Ag₆AsPS₆ (space group R3); MACE-MPA-0 (machine-learned potential) (remark: doubtful: it relaxed to a cell whose proportions differ from the given one's by over 8%); G_Hill: 8.83 GPa; Hill-averaged Young's modulus: 24.00 GPa; maximum zone-centre vibrational frequency of the computational cell: 393.7 1/cm; energy relative to the composition-weighted average of Ag₃AsS₃ and Ag₃PS₃ in their R3c forms: -2.394 meV atom⁻¹; Poisson's ratio νH in the Hill approximation: 0.359; polycrystalline P-wave velocity: 2.826 km/s
NbMoPtAl₅ (space group Pmm2); MACE-MPA-0 (machine-learned potential); G_Hill: 66.11 GPa; Hill-averaged Young's modulus: 174.2 GPa; Poisson's ratio νH in the Hill approximation: 0.318; polycrystalline P-wave velocity: 5.912 km/s; aggregate shear-wave velocity VS: 3.056 km/s; θD from the mean sound velocity: 411.1 K